- Fe3AlSi2 (P4/mmm): r2SCAN room-temperature resistivity 8.5 μΩ cm
- Sc4SbTe3 (I4/mmm): r2SCAN room-temperature resistivity 40.0 μΩ cm
- Mo2Si (P-62m): PBEsol room-temperature resistivity 78.9 μΩ cm
- tetradymite-type Hf2PTe2 (R-3m): r2SCAN room-temperature resistivity 42.0 μΩ cm
- MoP (P-6m2), +1.5% biaxial strain in the (0001) plane, other dimensions held: r2SCAN room-temperature resistivity 12.4 μΩ cm
- PtPdNi2Si2 (P4mm), -1.6% uniaxial deformation along [001]: r2SCAN room-temperature resistivity 10.5 μΩ cm
- Nb5TiCN5 (P3m1): r2SCAN room-temperature resistivity 35.2 μΩ cm
- Hf5O2N5 (C2/m): r2SCAN room-temperature resistivity 50.4 μΩ cm